DFT results

InAg (#51)
functional: GGA-PBEsol
calculated band-gap energy: 0.00 eV

ordered CdS₀.₈Te₀.₂ (#156)
functional: HSE
calculated band-gap energy: 0.66 eV
experimental value: CdS0.8Te0.2 (alloy, wurtzite, P63mc): optical gap 2.0 eV (film, direct allowed transition, optical transmission)

V₄NbMo (#216)
functional: r²SCAN
calculated band-gap energy: 0.00 eV

AlSiTe (#166), [1-100]–[0001] shear strain: +1.5%
functional: HSE
calculated band-gap energy: 1.46 eV